Computed values

HSE gives Al2PAs in I-42d a unit cell volume of 345.8 Å³, a number of formula units Z of 4 and a volume per atom of 21.61 Å³.
HSE06+D3 gives Hg4CdO5 in P1 a unit cell volume (10 atoms) of 155.0 Å³ and a volume per atom of 15.50 Å³.
GGA-PBEsol predicts that MgPt in P213 has a unit cell volume of 127.0 Å³ and a number of formula units Z of 4.
HSE predicts that Zr2Ti3VN8 in Cm has a cell volume of 281.4 Å³ and a number of formula units Z of 2.
MACE-MPA-0+D3(BJ) (machine-learned potential) gives HfGeO4 in P21/c a unit cell volume of 131.3 Å³, a number of atoms in the cell of 12 and a volume per atom of 10.94 Å³.
GGA-PBEsol gives Bi3As5 in R3m a conventional cell volume (hexagonal axes) of 629.2 Å³ and a number of atoms in the cell of 24.
rev-vdW-DF2 predicts that Ti2MoTe6 in P-6m2 has a conventional cell volume (9 atoms) of 244.7 Å³.
PBEsol+D3(BJ) predicts that BaBe2PAs in I4mm has a conventional cell volume of 176.9 Å³, a number of atoms in the cell of 10 and a volume per atom of 17.69 Å³.
r2SCAN+SOC predicts that Y2LuAlS6 in R3 has a cell volume (hexagonal axes, Z = 3) of 677.1 Å³.
HSE gives SrAuS2 in R-3m (remark: doubtful: the cell's symmetry or starting geometry may have kept it from a lower structure) a conventional cell volume (hexagonal axes, 12 atoms) of 402.7 Å³.
r²SCAN predicts that Sc2CuGe in Amm2 has a unit cell volume of 149.2 Å³ and a number of formula units Z of 2.
r²SCAN predicts that La2HgO4 in C2/m has a volume of the conventional unit cell (28 atoms) of 495.3 Å³.
r2SCAN+U predicts that K2Li2PuO4 in C2/m has a unit-cell volume of 255.6 Å³ and a number of atoms in the cell of 18.
GGA-PBEsol gives Zn4SeS2Te in I-4 a unit cell volume (16 atoms) of 351.2 Å³ and a volume per atom of 21.95 Å³.
r²SCAN gives TiAu in P4/mmm a conventional cell volume (2 atoms) of 33.25 Å³.
PET-OMat-S (machine-learned potential) predicts that Co2NiPt2CuAl6 in Pmm2 has a cell volume V of 156.9 Å³, a number of atoms in the cell of 12 and a volume per atom of 13.07 Å³.